Calculated properties

* monoclinic SrLaFeSnO6 in Pc, monoclinic, neutral oxygen vacancy (VO) (site 4 of 6), 40-atom cell: HSE (remark: not the ground state) largest atomic shift in the host crystal 0.294 Å
* monoclinic Ag2HgSiSe2Te2 in C2, monoclinic, neutral copper in an interstitial position (Cu_{i}), 32-atom cell: r²SCAN largest atomic shift in the host crystal 0.948 Å
* tetragonal VMnNi14 in P4/mmm, tetragonal, neutral boron in an interstitial position (B_{i}), 32-atom cell: r²SCAN (remark: doubtful) largest atomic shift in the host crystal 0.147 Å
* monoclinic Sc8C2O in C2/m, monoclinic, neutral carbon self-interstitial (C_{i}), 33-atom cell: r²SCAN largest atomic shift in the host crystal 0.109 Å